First-principles data

Within PBEsol, Cr2Mn3Ta (Cmmm) is found to have a volume of the unit cell (12 atoms) of 142.4 Å³.

Zr2ScN (Cmmm) was studied in PBEsol, where its conventional cell volume (8 atoms) equals 141.7 Å³.

Within TM, IrSi2 (Cmce) is found to have a volume of the unit cell (Z = 8) of 348.6 Å³ and a volume per atom of 14.52 Å³.

HfSiAs (P4/nmm) was studied in r2SCAN, where its volume of the unit cell (6 atoms) equals 106.0 Å³.